Calculated properties

r²SCAN predicts that GeO₄Sr₂ (Ama2, orthorhombic) has a constant-volume heat capacity (Cv, 50 K) of 35.7 J/(mol K), a constant-volume heat capacity (Cv, 100 K) of 74.9 J/(mol K), a constant-volume heat capacity (Cv, 200 K) of 117.6 J/(mol K), a constant-volume heat capacity (Cv, 298 K) of 139.3 J/(mol K), a constant-volume heat capacity (Cv, 600 K) of 163.1 J/(mol K) and a constant-volume heat capacity (Cv, 1000 K) of 170.1 J/(mol K).
r²SCAN gives Al₄CaMn (Pmma, orthorhombic) an E_hull of 71 meV per atom, an atomisation energy per atom of 3.52 eV atom⁻¹, a total density of states (TDOS) at E_F of 0.39 per eV per atom, a bare linear specific-heat coefficient γ_b of 5.52 mJ/(mol K²) and a density ρ of 3.07 g cm⁻³.
r²SCAN predicts that MgPd5As (P4/mmm) has an E_hull of 0.0 meV per atom, an atomisation energy per atom of 4.11 eV atom⁻¹, a total density of states (TDOS) at E_F of 0.26 per eV per atom, a bare linear specific-heat coefficient γ_b of 4.34 mJ/(mol K²) and a density ρ of 9.52 g cm⁻³.
PBEsol+DMFT gives VIr3 (Pm-3m) (-1.5% uniaxial strain along [001]) a Sommerfeld coefficient γ of 5.452 mJ/(mol K²).
r²SCAN gives Zr2CoGa2 (C2/m) an E_hull of 60 meV per atom, an atomisation energy per atom of 4.91 eV atom⁻¹, a total density of states (TDOS) at E_F of 0.60 per eV per atom, a bare linear specific-heat coefficient γ_b of 7.10 mJ/(mol K²) and a density ρ of 7.32 g cm⁻³.
r²SCAN predicts that Ir₂Pt (Immm, orthorhombic) has a lowest q = 0 optical phonon frequency ν_opt (minus sign if imaginary) of 108.1 cm-1, an average linear thermal expansion coefficient at 300 K of 7.271 ppm/K, an average Grüneisen parameter at 300 K of 2.630, a C_p at 300 K of 75.90 J/(mol K) and a 298.15 K entropy of 113.49 J/(mol K).
r2SCAN, harmonic, at constant volume gives Mo₂N₄Ti (Pnnm, orthorhombic) a harmonic vibrational heat capacity at 298 K calculated with r2SCAN of 117.6 J/(mol K).
r²SCAN predicts that Bi₂NbTi₈ (C2/m, monoclinic) has an E_hull of 0.0 meV per atom, an atomisation energy per atom of 4.55 eV atom⁻¹, a total density of states (TDOS) at E_F of 0.44 per eV per atom, a bare linear specific-heat coefficient γ_b of 11.3 mJ/(mol K²), a density ρ of 7.21 g cm⁻³ and a formation enthalpy with spin-orbit coupling of -0.122 eV atom⁻¹.
a learned potential, quasi-harmonic to first order, at constant pressure, without any electrons' part, on a structure that the potential relaxed and DFT didn't gives MoPt₃Si₄ (Pnma, orthorhombic) a constant-pressure heat capacity at 300 K from a machine-learning potential of 178.4 J/(mol K).
r²SCAN predicts that Fe4Co (Fmmm) has an E_hull of 44 meV per atom, an atomisation energy per atom of 4.74 eV atom⁻¹, a total density of states (TDOS) at E_F of 0.47 per eV per atom, a bare linear specific-heat coefficient γ_b of 5.60 mJ/(mol K²) and a density ρ of 8.14 g cm⁻³.
r²SCAN predicts that Ag₂CLa₆Rh (P2₁/c, monoclinic) has an E_hull of 50 meV per atom, an atomisation energy per atom of 4.55 eV atom⁻¹, a total density of states (TDOS) at E_F of 0.98 per eV per atom, a bare linear specific-heat coefficient γ_b of 23.2 mJ/(mol K²) and a density ρ of 6.61 g cm⁻³.
r²SCAN predicts that MgPd14Sb (P4/mmm) has an E_hull of 13 meV per atom, an atomisation energy per atom of 4.09 eV atom⁻¹, a total density of states (TDOS) at E_F of 1.04 per eV per atom, a bare linear specific-heat coefficient γ_b of 39.4 mJ/(mol K²), a density ρ of 11.13 g cm⁻³ and a formation enthalpy with spin-orbit coupling of -0.237 eV atom⁻¹.
r²SCAN gives K₃MgNp₂O₉ (P3̄m1, trigonal) an E_hull of 58 meV per atom, an atomisation energy per atom of 5.24 eV atom⁻¹, a total density of states (TDOS) at E_F of 0.74 per eV per atom, a bare linear specific-heat coefficient γ_b of 26.4 mJ/(mol K²) and a density ρ of 5.90 g cm⁻³.
PBEsol+DMFT gives L10 CoPt (-0.75% biaxial strain in the (001) plane) a Sommerfeld coefficient γ of 34.84 mJ/(mol K²).
PBEsol+DMFT gives FeNiSe₂ (P4̄m2, tetragonal) (remark: not the ground state) a Sommerfeld coefficient γ of 38.976 mJ/(mol K²).
r²SCAN gives Ag₃Au₁₂Sn (P4/mmm, tetragonal) an E_hull of 28 meV per atom, an atomisation energy per atom of 3.34 eV atom⁻¹, a total density of states (TDOS) at E_F of 0.29 per eV per atom, a bare linear specific-heat coefficient γ_b of 10.9 mJ/(mol K²), a density ρ of 16.35 g cm⁻³ and a formation enthalpy with spin-orbit coupling of -0.029 eV atom⁻¹.
r²SCAN gives CCr₆N₃ (P1, triclinic) an E_hull of 172 meV per atom, an atomisation energy per atom of 4.64 eV atom⁻¹, a total density of states (TDOS) at E_F of 0.24 per eV per atom, a bare linear specific-heat coefficient γ_b of 5.6 mJ/(mol K²) and a density ρ of 6.22 g cm⁻³.
r²SCAN predicts that BaAu2Ga5 (Immm) has an E_hull of 52 meV per atom, an atomisation energy per atom of 3.29 eV atom⁻¹, a total density of states (TDOS) at E_F of 0.30 per eV per atom, a bare linear specific-heat coefficient γ_b of 5.68 mJ/(mol K²), a density ρ of 8.77 g cm⁻³ and a formation enthalpy with spin-orbit coupling of -0.417 eV atom⁻¹.
r²SCAN predicts that AlPd₂Zr (P4/mmm, tetragonal) has an E_hull of 66 meV per atom, an atomisation energy per atom of 5.16 eV atom⁻¹, a total density of states (TDOS) at E_F of 0.48 per eV per atom, a bare linear specific-heat coefficient γ_b of 4.56 mJ/(mol K²) and a density ρ of 8.54 g cm⁻³.
PBEsol+DMFT gives IrRu4Ag3 (P3m1) a Sommerfeld coefficient γ of 14.256 mJ/(mol K²).
r²SCAN gives CCuFKO₃ (Pmc2₁, orthorhombic) a constant-volume heat capacity (Cv, 50 K) of 28.7 J/(mol K), a constant-volume heat capacity (Cv, 100 K) of 67.9 J/(mol K), a constant-volume heat capacity (Cv, 200 K) of 105.7 J/(mol K), a constant-volume heat capacity (Cv, 298 K) of 123.9 J/(mol K), a constant-volume heat capacity (Cv, 600 K) of 151.9 J/(mol K) and a constant-volume heat capacity (Cv, 1000 K) of 164.5 J/(mol K).
r²SCAN predicts that AgCrS₄Ti (P2₁/m, monoclinic) has an E_hull of 44 meV per atom, an atomisation energy per atom of 4.29 eV atom⁻¹, a total density of states (TDOS) at E_F of 0.37 per eV per atom, a bare linear specific-heat coefficient γ_b of 6.02 mJ/(mol K²) and a density ρ of 4.25 g cm⁻³.
PBEsol+DMFT gives Co₄Fe (R3̄m, rhombohedral) a Sommerfeld coefficient γ of 55.85 mJ/(mol K²).
r²SCAN predicts that InS₅Sc₇ (Cmcm, orthorhombic) has an E_hull of 6 meV per atom, an atomisation energy per atom of 5.23 eV atom⁻¹, a total density of states (TDOS) at E_F of 0.61 per eV per atom, a bare linear specific-heat coefficient γ_b of 18.7 mJ/(mol K²) and a density ρ of 3.93 g cm⁻³.
PBEsol+DMFT predicts that VGaCo2 (P4/mmm) has a Sommerfeld coefficient γ of 29.080 mJ/(mol K²).
r²SCAN gives Ga₄NbTi₅ (P4/mmm, tetragonal) an E_hull of 117 meV per atom, an atomisation energy per atom of 4.51 eV atom⁻¹, a total density of states (TDOS) at E_F of 0.56 per eV per atom, a bare linear specific-heat coefficient γ_b of 13.1 mJ/(mol K²) and a density ρ of 6.32 g cm⁻³.
r²SCAN gives stannite Cu₂S₄SiZn a constant-volume heat capacity (Cv, 50 K) of 45.6 J/(mol K), a constant-volume heat capacity (Cv, 100 K) of 96.0 J/(mol K), a constant-volume heat capacity (Cv, 200 K) of 152.8 J/(mol K), a constant-volume heat capacity (Cv, 298 K) of 174.4 J/(mol K), a constant-volume heat capacity (Cv, 600 K) of 192.8 J/(mol K) and a constant-volume heat capacity (Cv, 1000 K) of 196.8 J/(mol K).
PBEsol+DMFT predicts that S₄Te₄VW₃ (Pm, monoclinic) has a Sommerfeld coefficient γ of 12.78 mJ/(mol K²).
r2SCAN+rVV10 predicts that CaYAgSe3 (P21/m) has a constant-volume heat capacity (Cv, 50 K) of 58.2 J/(mol K), a constant-volume heat capacity (Cv, 100 K) of 110.4 J/(mol K), a constant-volume heat capacity (Cv, 200 K) of 138.0 J/(mol K), a constant-volume heat capacity (Cv, 298 K) of 144.0 J/(mol K), a constant-volume heat capacity (Cv, 600 K) of 148.2 J/(mol K) and a constant-volume heat capacity (Cv, 1000 K) of 149.4 J/(mol K).
r²SCAN predicts that Ga₂Pd₉V (P4/mmm, tetragonal) has an E_hull of 18 meV per atom, an atomisation energy per atom of 4.35 eV atom⁻¹, a total density of states (TDOS) at E_F of 0.70 per eV per atom, a bare linear specific-heat coefficient γ_b of 19.7 mJ/(mol K²) and a density ρ of 10.89 g cm⁻³.
r²SCAN gives GaIn₄Sn (C2/m, monoclinic) an atomisation energy per atom of 2.56 eV atom⁻¹, a total density of states (TDOS) at E_F of 0.42 per eV per atom, a bare linear specific-heat coefficient γ_b of 6.00 mJ/(mol K²), a density ρ of 6.77 g cm⁻³ and a formation enthalpy with spin-orbit coupling of 0.058 eV atom⁻¹.
r2SCAN+U gives Co₃F₄O₂ (P2₁/c, monoclinic) a S_vib at 50 K of 7.2 J/(mol K), a S_vib at 100 K of 38.7 J/(mol K), a S_vib at 200 K of 117.9 J/(mol K), a S_vib at 298 K of 184.5 J/(mol K), a S_vib at 600 K of 324.9 J/(mol K) and a S_vib at 1000 K of 435.6 J/(mol K).